Calculated properties

HSE03 run on Zr₂TiAl₃(10-10) (P6₃/mmc), 14.0 Å film finished: work function = 3.86 eV